First-principles data

r2SCAN run on Ca2NiPt4Si3 (space group P-4m2) finished: Ni NQCC (absolute value) = 6.33 MHz, highest-frequency Ni NQR line = 3.16 MHz
r2SCAN run on orthorhombic Sc3CO2 (space group Immm) finished: formation energy from the elements = -2.56 eV/atom
r2SCAN run on AlB2-type TiB2 (space group P6/mmm), B and Ti on each other's sites, charge: 0 finished: defect formation energy E_form of a closely spaced antisite pair = 12.18 eV
r2SCAN run on ZrIBr (space group P31m) finished: cell volume per atom = 31.8 Å3/atom